Calculated properties

NiSbTe [P21/c] by r²SCAN => density of states at the Fermi level with spin-orbit coupling 0.56 per eV per atom
Ta4BP [P4/mcc] by r²SCAN => CIE L* 78, CIE a* 1, b* coordinate in CIELAB colour space 2, metric chroma C*ab 3
YCo2Si4 [Pnma] by r²SCAN => D(EF) 0.24 per eV per atom
SrRh2Sn2 [I4/mmm], cell parameters taken from SrAg2Sn2 by r²SCAN => mean nearest-neighbour distance 2.872 Å, mean bond length between the Rh site and its 4 nearest neighbours 2.660 Å
La4SiBiN [Cmcm] by r2SCAN+rVV10 => bismuth 6s occupation number per atom 1.6, centroid of the occupied Bi 6s PDOS (EF = 0) -11.04 eV, bismuth 6p occupation number per atom 3.7, centroid of the occupied Bi 6p PDOS (EF = 0) -2.59 eV, nitrogen 2p occupation number per atom 3.8, centroid of the occupied N 2p PDOS (EF = 0) -3.32 eV
NbCoGe [Pnma] by r²SCAN => average volume per atom 13.9 A^3/atom
Pm2NpN4 [Pbam] by r²SCAN => conduction-band density-of-states effective mass 2.7 m₀, effective density of states in the conduction band at 300 K 1.1e+20 cm⁻³, energy difference from the first conduction band to the next with the same spin 0.00 eV, effective hole mass 8.4 m₀, valence-band density-of-states effective mass 8.3 m₀, effective density of states at the valence band edge at 300 K 6e+20 cm⁻³
Mg2Mn3O8 [R3m] by r2SCAN+U => mean Mg Bader volume 4.9 Å3, mean Mn Bader volume 6.8 Å3, mean O Bader volume 13.7 Å3
La2SnO5 [Pnma] by r²SCAN => conduction-band density-of-states effective mass 0.49 m₀, effective density of states in the conduction band at 300 K 8.6e+18 cm⁻³, energy of the next conduction band above the lowest one 0.32 eV, effective hole mass 5.6 m₀, valence-band density-of-states effective mass 11 m₀, effective density of states at the valence band edge at 300 K 9.5e+20 cm⁻³
KYTeSe [R3m] by r2SCAN+rVV10 => band center ε_5p − E_VBM of occupied Te states -1.56 eV, selenium 4p occupation number per atom 4.9, band center ε_4p − E_VBM of occupied Se states -2.25 eV
LiTiRhSi [F-43m] by PBEsol => G_VRH 91.75 GPa, E_Hill 232.6 GPa, C11 238.0 GPa, C12 131.0 GPa, C44 131.7 GPa
Ag6MnCl12 (01-12) surface [R-3] by r2SCAN+rVV10 => work function Φ 6.74 eV
CsRbAuH3 [P63/mmc] by r²SCAN => me* (∥ ab) 1.7 m₀, conduction-band effective mass along c 0.37 m₀
Bi2CuVO7 [P-1] by r²SCAN => first-neighbor distance r(V–O) 1.68 Å, first-neighbor distance r(Cu–O) 1.82 Å, first-neighbor distance r(Bi–O) 2.28 Å
CsMgF3 [Pm-3m] by r²SCAN => average volume per atom 14.8 A^3/atom
CsIn2PuCl6 [C2] by r2SCAN+U => Pu local moment 4.71 μ_B
YZr2Zn2 [Cmcm] by r²SCAN => electric field gradient Vzz at Y 5.26 ×10²¹ V/m², ηQ(Y) 0.78
La2B4O9 [P-1] by r²SCAN => oxygen 2p occupation number per atom 4.8, band center ε_2p − E_VBM of occupied O states -2.71 eV
LaRh3Si2 [Imma], neutral vacant La site, La-rich by r²SCAN => E_form 3.80 eV
film of delafossite PtCoO2 (01-12) on monoclinic ZrO2 (11-1) by r2SCAN+rVV10 (remark: this method failed a lab check: work of separation) => separation work 1.70 J/m2
BCAO (BaCo2(AsO4)2) [R-3] by r2SCAN+U => distance to the convex hull 0.0 meV per atom, ρ 5.19 g/cm^3
CaIn(BO3)2 [R-3] by r²SCAN => electric field gradient Vzz at Ca -2.20 ×10²¹ V/m², ηQ(Ca) 0.00, magnitude of e²qQ/h at the Ca site 2.17 MHz, highest NQR transition frequency for Ca 0.466 MHz, electric field gradient Vzz at In -1.65 ×10²¹ V/m², ηQ(In) 0.00
Ta5S8 [C2/m] by HSE06 => calculated band gap Eg 0.00 eV
Ta3Mn (110) surface [P4/mmm], film 4.4 angstroms in thickness by r²SCAN => work function Φ 4.51 eV
BiGaS3 [Ama2] by HSE06 => calculated Eg^dir 2.51 eV, calculated electronic band gap Eg with SOC included 1.95 eV, calculated minimum direct band gap with spin-orbit coupling 2.08 eV
Ca5Pu3N8 [R-3m] by r²SCAN => density of states at the Fermi level with spin-orbit coupling 0.21 per eV per atom
Hf2ZrC2N (11-20) surface [P3m1], film 4.9 angstroms in thickness by LDA => work function Φ 3.31 eV
BaMg2InSn (100) surface [P4/nmm], BaMg2InSn-terminated, with BaMg2InSn beneath by r²SCAN => E_surf 0.72 J/m2
Rb3CuF5 [P4/mbm] by r²SCAN => magnetization M 0.11 μB per atom
MgNiAl [Pnma] by r²SCAN => nickel 3d occupation number per atom 9.0, centroid of the occupied Ni 3d PDOS (EF = 0) -1.95 eV, aluminum 3p occupation number per atom 2.8, centroid of the occupied Al 3p PDOS (EF = 0) -3.34 eV
WNi4Pd2Zn [P-4m2] by r²SCAN => density of states within about 0.2 eV of the Fermi energy 0.281 states/eV per atom
VWCoIr [Pmmm] by r²SCAN => electric field gradient Vzz at Co 2.49 ×10²¹ V/m², ηQ(Co) 0.34, magnitude of e²qQ/h at the Co site 25.3 MHz, highest NQR transition frequency for Co 5.35 MHz